RbAuBr3 (C2/m)
functional: r2SCAN+rVV10
C11: 28.7 GPa
C12: 9.7 GPa
C13: 17.2 GPa
C22: 35.2 GPa
C23: 16.3 GPa
C33: 18.1 GPa

KLiZrSe3 (P21/m)
functional: r2SCAN+rVV10
average Bader charge of K: 0.82 e
average Bader charge of Li: 0.86 e
average Bader charge of Zr: 2.07 e
average Bader charge of Se: -1.25 e

ScPt8 (I4/mmm)
functional: DFT (r2SCAN)
average Bader charge of Sc: 1.71 e
average Bader charge of Pt: -0.21 e

YSc3(BO3)4 (P-1), free carriers (electrons)
functional: r2SCAN + SOC
S (600 K, doping 1e+18 cm⁻³): -721 μV/K
S (600 K, doping 1e+19 cm⁻³): -523 μV/K
S (600 K, doping 1e+20 cm⁻³): -329 μV/K
S (600 K, doping 1e+21 cm⁻³): -154 μV/K

CaLa2In3 (P-3m1)
functional: DFT (r2SCAN)
mean Ca Bader volume: 15.7 Å³
mean La Bader volume: 26.5 Å³
mean In Bader volume: 37.6 Å³

MnZn2H5 (Imm2)
functional: DFT (r2SCAN)
EFG tensor eigenvalue Vzz for Mn: 2.67 ×10²¹ V/m²
ηQ(Mn): 0.55
magnitude of the Mn quadrupole coupling constant: 21.3 MHz
highest Mn NQR frequency: 6.08 MHz
EFG tensor eigenvalue Vzz for Zn: -9.52 ×10²¹ V/m²
ηQ(Zn): 0.77

SrHfO3 (Cmcm), free carriers (electrons)
functional: r2SCAN + SOC
peak τ-scaled power factor σS²/τ at 300 K under the constraint abs(S) ≥ 100 μV K⁻¹: 4.5 ×10¹⁰ W/(m K² s)
peak τ-scaled power factor σS²/τ at 600 K under the constraint abs(S) ≥ 100 μV K⁻¹: 21 ×10¹⁰ W/(m K² s)

C17H12O3S (P21)
functional: r2SCAN+rVV10
average Bader charge of C: 0.12 e
average Bader charge of H: 0.11 e
average Bader charge of O: -1.19 e
average Bader charge of S: 0.16 e